Ru2BaXe5F22 (Fmmm) was studied in DFT-r2SCAN, where its highest phonon frequency equals 689 cm-1 and its highest longitudinal phonon frequency at gamma equals 687 cm-1.
Within r2SCAN+rVV10, diyttrium carbide (P-3m1) is found to have a formation energy of -0.41 eV/atom.
Within r2SCAN+rVV10 shifted to the HSE06 gap, GaYI4 (C2/m) is found to have a calculated onset above band gap of 1.23 eV, an onset of direct absorption at 10 per μm of 3.18 eV, a direct absorption at 589 nm of 0.033 per μm and an efficiency of an ideal solar cell 0.5 μm thick by direct absorption of 3.1 %.
Within r2SCAN+U, Ba2CoTiO6 (C2/m) is found to have a field gradient Vzz (Ti) of -1.27 ×10²¹ V/m², a field gradient's asymmetry (Ti) of 0.86, a quadrupole coupling size (Ti) of 7.58 MHz and a highest NQR line (Ti) of 1.50 MHz.
Within DFT-r2SCAN, AlWMn2 (P4/mmm) is found to have a largest spin moment within a sphere of 2.66 μB and a best other order less best altermagnet of -152 meV per magnetic atom.
KTlS5 (Cm) was studied in MACE-MPA-0 (machine-learned potential), where its volume equals 30.7 Å³/atom.
Within HISS+SOC, silver orthotellurate (R-3) is found to have a calculated band gap of 1.84 eV.
PtTeS/SnS2 bilayer was studied in r2SCAN+rVV10, where its binding energy equals 13.61 meV/Å², its spacing equals 3.289 Å and its interface dipole equals 0.132 eV.
Within DFT-r2SCAN, CuRuSr2N (P4/mmm) is found to have a nearest neighbours (Ru–N) of 1.89 Å, a nearest neighbours (Sr–N) of 2.68 Å and a nearest neighbours (Sr–Cu) of 3.28 Å.
K2AuBi (Cmcm) was studied in r2SCAN+rVV10, where its electrons per atom (filled shells, K 3p) equals 6.0, its band centre from the valence band top (filled shells, K 3p) equals -14.82 eV, its electrons per atom (filled shells, Au 5d) equals 9.8, its band centre from the valence band top (filled shells, Au 5d) equals -3.60 eV, its electrons per atom (filled shells, Bi 6s) equals 1.8 and its band centre from the valence band top (filled shells, Bi 6s) equals -10.21 eV.
Within r2SCAN+rVV10, C3H3F3LiNO3S (P21/c) is found to have a shear modulus of 7.1 GPa, a Young's modulus of 18.1 GPa, a Poisson ratio of 0.27, a density of 1.87 g/cm³, a hydrostatic bulk modulus of 12.6 GPa and a universal anisotropy index of 0.57.
Within DFT-r2SCAN, Co4TaTi3 (R-3m) is found to have a unscreened plasma energy of free electrons of 3.91 eV, a lowest plasmon of 16.38 eV, a sunlight absorbed by an opaque piece of 48 %, a daylight through a 10 nm film of 22 %, a width of hyperbolic range of 0.00 eV and a mean interband ε2 from 800 to 2500 nm of 21.